Calculations on N-melilite (Y2Si3O3N4) with r2SCAN yield an ab-plane effective electron mass of 0.72 m0 and an effective mass of electrons along the crystallographic c axis of 0.80 m0.
Calculations on Cr2LiF6 (space group Pc) with r2SCAN+U yield a me* (20° from [001]) of 8.5 m0, an effective electron mass at 20° to the a* axis of 10 m0 and a me* along b of 23 m0.